Calculated properties

Mn1 O6 Pt1 Sb1 [#7] was studied in r2SCAN+U and HSE06 (remark: signs depend on the cell's orientation), where its piezoelectric stress coefficient (e31) equals 0.37 C/m², its piezoelectric stress coefficient (e32) equals 0.39 C/m², its piezoelectric stress coefficient (e33) equals -0.54 C/m² and its piezoelectric stress coefficient (e35) equals -0.11 C/m².
Within r2SCAN, clinohedrite (CaZnSiO4·H2O) (remark: signs depend on the cell's orientation) is found to have a piezoelectric stress coefficient (e11) of -0.46 C/m², a piezoelectric stress coefficient (e12) of 0.00 C/m², a piezoelectric stress coefficient (e13) of -0.21 C/m², a piezoelectric stress coefficient (e15) of 0.01 C/m², a piezoelectric stress coefficient (e24) of -0.10 C/m² and a piezoelectric stress coefficient (e26) of 0.03 C/m².
Within r2SCAN, As6 Ba2 O11 [#1] (remark: signs depend on the cell's orientation) is found to have a piezoelectric stress coefficient (e21) of 0.15 C/m², a piezoelectric stress coefficient (e22) of -0.32 C/m², a piezoelectric stress coefficient (e23) of -0.28 C/m², a piezoelectric stress coefficient (e24) of -0.24 C/m², a piezoelectric stress coefficient (e25) of 0.00 C/m² and a piezoelectric stress coefficient (e26) of 0.42 C/m².
Within r2SCAN, α-Pb3V2O8 (remark: signs depend on the cell's orientation) is found to have a piezoelectric stress coefficient (e14) of 0.42 C/m², a piezoelectric stress coefficient (e16) of -0.84 C/m², a piezoelectric stress coefficient (e21) of -1.51 C/m², a piezoelectric stress coefficient (e22) of -1.72 C/m², a piezoelectric stress coefficient (e23) of -0.48 C/m² and a piezoelectric stress coefficient (e25) of -0.23 C/m².